Q: What does r²SCAN give for yttrium metaborate [C2, No. 5]?
A: The high-frequency dielectric constant is 2.68, the lowest zone-center optical phonon frequency is 130 cm^-1 and the max. Gamma-point phonon frequency (incl. LO/TO splitting) is 1564 cm^-1.

Task: estimate the r²SCAN result for zirconium trisulfide [P21/m, No. 11].
Answer: high-frequency dielectric constant 6.61, lowest zone-center optical phonon frequency 79 cm^-1, max. Gamma-point phonon frequency (incl. LO/TO splitting) 541 cm^-1 and average polar-mode frequency ⟨ω⟩ 245 cm^-1